First-principles data

1. alpha-MoB2 (No. 191), under 5 GPa: r2SCAN electronic DOS in a window of about ±0.2 eV centered on the Fermi energy 0.461 states/eV per atom, mean Fermi speed 6.885 10⁵ m/s
2. CsCl-type MgAg, under 10 GPa: PBE+D4 electronic DOS in a window of about ±0.2 eV centered on the Fermi energy 0.268 states/eV per atom, mean Fermi speed 13.09 10⁵ m/s, Drude plasma energy ħω_p averaged over directions 8.802 eV, orientationally averaged ρλ figure of merit 8.698 10⁻¹⁶ Ω m²